Simulation summary

Na2Ni(SO4)2·4H2O (P21/c), (010) surface, ending in O over O, S (out of SO), OH, O (out of SO), H, OH and Na by r2SCAN+U => Δz of surface O (positive away from the slab center) -0.24 Å
SrCu2Ga (R-3m) by DFT-PBEsol => net magnetic moment μ 0.00 μB/atom
ZnIrTaO6 (P42nm), T/K = 600 by DFT-r2SCAN => median phonon MFP for thermal transport 17 nm, median speed of heat-carrying phonons 2.8 km/s, τ_median of heat-conducting phonons 5.0 ps
HfPdAgSn (F-43m), keeping the HfPdAgAl lattice by DFT-PBEsol => softest optical mode frequency at q = 0 (negative if unstable) 124.0 1/cm
TlCoPuCl6 (Cc) by r2SCAN+U => convex hull distance ΔE_hull 49 meV per atom, crystallographic density Dx 4.32 g/cc
Ag3BiF7 (Cm) by DFT-r2SCAN => mean atomic volume 15.7 Å^3/atom
C2H3ClCu2N4S (C2/c) by r2SCAN+rVV10 => electron effective mass m* 14.00 m0
NbV2Pd3 (P4/mmm) by SCAN => computed E_gap 0.00 eV
Nb3NiC (Cmcm) by DFT-r2SCAN => mean atomic volume 14.2 Å^3/atom
Sr2PdIn3 (P63/mmc) by DFT-r2SCAN => interband part of Im ε(ω) at a photon energy of 3 eV 10, interband part of Im ε(ω) at a photon energy of 5 eV 5.4
VWMnGe (F-43m) by MACE-MPA-0 (machine-learned potential) (remark: not the ground state) => softest optical mode frequency at q = 0 (negative if unstable) 134.9 1/cm
LaCuGa2 (R-3m) by DFT-PBEsol => bulk resistivity at room temperature 28.2 micro-ohm cm
ScAl3(100) (Pm-3m) on a Cu2CdSnS4(001) (I-42m) substrate by r2SCAN+rVV10 => shortest interatomic distance across the interface 2.60 Å, interfacial dipole shift -0.684 eV
Na4BaP2 (R-3m), on the lattice of Na4BaAs2 by MVS => computed lowest direct band-gap energy E_dir 1.647 eV
MnCr2TaO8 (Cmmm) by r2SCAN+U => convex hull distance ΔE_hull 32 meV per atom, crystallographic density Dx 6.39 g/cc, formation energy per atom including spin-orbit coupling -2.383 eV atom⁻¹
sodium tetrachlorogallate (P212121), n-type conduction by r2SCAN+SOC => Seebeck coefficient S at T = 600 K and doping concentration 1e+18 cm⁻³ -514 μV K⁻¹, Seebeck coefficient S at T = 600 K and doping concentration 1e+19 cm⁻³ -318 μV K⁻¹, Seebeck coefficient S at T = 600 K and doping concentration 1e+20 cm⁻³ -141 μV K⁻¹
Zr2FeSb (P21/m) by DFT-r2SCAN => DOS at EF 0.65 per eV per atom
barium triselenide (P-421m), selenium-site oxygen, Wyckoff 4e, fractional coordinates (0.19, 0.69, 0.48), defect formation energy minimized over allowed chemical potentials by r2SCAN+rVV10 with HSE06 band edges => defect formation energy at mid-gap 1.18 eV
vanadium(III) oxyfluoride (Ama2) by r2SCAN+U => electron effective mass along the c axis 3.3 m0, electron effective mass along b 4.0 m0, electron effective mass along the a axis 7.5 m0
VZr2S6 (P-31m) by r2SCAN+D3(BJ) => lattice parameter a 6.159 Å, lattice constant c 5.762 Å, crystallographic density Dx 3.735 g/cc, ⟨dNN⟩ 2.444 Å, average distance from S to its 3 nearest neighbors 2.502 Å
WSi5C6 (P3m1) by PET-MAD-S 1.6 (machine-learned potential) => softest optical mode frequency at q = 0 (negative if unstable) 87.55 1/cm
Fe2Cr3O12 (P21/c) by r2SCAN+U => mean atomic volume 14.3 Å^3/atom
CsTlCo2Cl6 (C2/c) by r2SCAN+U+rVV10 => magnitude of the Co spin magnetic moment with spin-orbit coupling 2.57 Bohr magnetons
Rb2VO(P2O7) (Pnma) by r2SCAN+U => hole effective mass along the c axis 7.2 m0, hole effective mass along the b axis 14 m0
Sc4O (Cmce) by DFT-r2SCAN => root-mean-square displacement of Sc along one axis at 298 K 0.085 Å, root-mean-square displacement of O along one axis at 298 K 0.086 Å
C15H13ClN4O2 (P-1) by r2SCAN+rVV10 => electron occupation of the 2p subshell per carbon atom 2.6, centre of gravity of the occupied C 2p states with respect to the top of the valence band -5.16 eV, electron occupation of the 1s subshell per hydrogen atom 0.6, centre of gravity of the occupied H 1s states with respect to the top of the valence band -5.92 eV, electron occupation of the 2p subshell per oxygen atom 4.7, centre of gravity of the occupied O 2p states with respect to the top of the valence band -3.74 eV
Au2SbCuIn2 (P-4m2) by DFT-HSE06 => softest optical mode frequency at q = 0 (negative if unstable) 33.00 1/cm
beta-silicon nitride, silicon-site carbon adjacent to silicon-site phosphorus by DFT-HSE06 => pair binding energy for (C_Si-P_Si) (q = +1) formed from C_Si (q = 0) + P_Si (q = +1) (positive = bound) 0.35 eV, pair binding energy for (C_Si-P_Si) (q = 0) formed from C_Si (q = -1) + P_Si (q = +1) (positive = bound) 1.60 eV, pair binding energy for (C_Si-P_Si) (q = -1) formed from C_Si (q = 0) + P_Si (q = -1) (positive = bound) 1.50 eV, pair binding energy for (C_Si-P_Si) (q = -3) formed from C_Si (q = -2) + P_Si (q = -1) (positive = bound) 0.86 eV
Ta5WMn4 (P4/mmm), under 6 GPa pressure by SevenNet-l3i5 (machine-learned potential) => mean atomic volume 14.8 Å^3/atom
AgMoO2(PO4) (P21/c), silver-site cadmium, Wyckoff 4e, fractional coordinates (0.37, 0.7, 0.86), defect formation energy minimized over allowed chemical potentials by r2SCAN with HSE06 band edges (remark: further charges may be stable) => formation energy in the +1 charge state with the Fermi level at the valence band maximum -1.46 eV
C12H4F4I2O2 (P-1) by rVV10 => shear modulus (VRH average) 4.52 GPa, Young's modulus E in the Hill approximation 12.15 GPa, isotropic Poisson ratio (VRH) 0.345
In2F3 (C2/m) by PET-MAD-S 1.6 (machine-learned potential) => softest optical mode frequency at q = 0 (negative if unstable) 42.99 1/cm